First-principles data

DFT (r2SCAN) predicts that VWIn intermetallic [P3m1, No. 156] has a volume of the unit cell of 49.42 Å³, a number of formula units Z of 1 and a volume per atom of 16.47 Å³.

DFT (r2SCAN) predicts that AuRbCs4O2Te [P4/mmm, No. 123] has a volume of the unit cell (Z = 1) of 343.9 Å³.

PET-OMAD-S (machine-learned potential) predicts that LiSc2CSn [P4/mmm] has a volume of the unit cell (Z = 1) of 84.87 Å³ and a volume per atom of 16.97 Å³.

optB88-vdW predicts that AlVO4 (aluminum vanadium oxide) [P63mc, No. 186] has a volume of the unit cell (Z = 2) of 260.6 Å³.

DFT (r2SCAN) predicts that NbHfCN [P3m1, No. 156] has a volume of the unit cell of 47.19 Å³, a number of formula units Z of 1 and a volume per atom of 11.80 Å³.

r²SCAN+rVV10 predicts that RbZn4As3 (rubidium zinc arsenide) [P4/mmm, No. 123] has a volume of the unit cell of 175.2 Å³ and a number of atoms in the cell of 8.

hybrid DFT (HSE06) predicts that Cu2LaKB2S6 [P1, No. 1] has a volume of the unit cell (Z = 1) of 269.9 Å³ and a volume per atom of 22.49 Å³.

DFT (r2SCAN) predicts that ScNbZn6 intermetallic [P4/mmm, No. 123] has a volume of the unit cell (Z = 1) of 124.6 Å³ and a volume per atom of 15.57 Å³.

PET-MAD-S 1.6+D3(BJ) (machine-learned potential) predicts that ordered FrCs0.5K1.5I3 [C2/m, No. 12] has a volume of the unit cell of 1230 Å³ and a number of atoms in the cell of 24.

DFT (r2SCAN) predicts that Sc3Ga4Al2 [C2/m] has a volume of the unit cell of 318.2 Å³ and a number of atoms in the cell of 18.

DFT (r2SCAN) gives HgAgSI [Pmma, No. 51] a volume of the unit cell (16 atoms) of 478.0 Å³.

DFT (r2SCAN) gives Nb3Si2 (niobium silicide) [P4/mbm, No. 127] a volume of the unit cell (Z = 2) of 158.5 Å³.

DFT (r2SCAN) gives Cs4Hf3O9 [P-1, No. 2] a volume of the unit cell of 659.8 Å³, a number of formula units Z of 2 and a volume per atom of 20.62 Å³.

DFT (PBEsol) gives WRbN2F [P4/mmm, No. 123] a volume of the unit cell of 67.18 Å³ and a number of atoms in the cell of 5.

DFT (r2SCAN) gives Na5Al4F17 (sodium aluminum fluoride) [Immm, No. 71] a volume of the unit cell (Z = 2) of 642.2 Å³.

DFT (r2SCAN) predicts that GeSi5 [P3m1] has a volume of the unit cell of 123.7 Å³ and a number of formula units Z of 1.